r2SCAN run on EuPd2Si2 in P4/nmm, #129 finished: D(E) averaged from about 0.2 eV below to about 0.2 eV above EF = 0.983 states/eV per atom, spin polarization near EF = 57.02 %, largest local magnetic moment (spin contribution) = 6.754 μ_B
r²SCAN+rVV10 run on AsBiHg in R3m, #160 finished: average QTAIM charge of Hg = -0.05 e, average QTAIM charge of Bi = 0.46 e, average QTAIM charge of As = -0.41 e
r2SCAN run on AuCa2IrN in P4/mmm, #123, 193Ir Mössbauer spectrum finished: iridium isomer shift referenced to metallic iridium = 1.46 mm/s
r2SCAN run on PbS2Ta (10-10) surface in P6_3/mmc, #194, terminated by half a layer of Pb2S4 over Ta finished: outward displacement of the outermost Pb atoms relative to the slab centre = 0.23 Å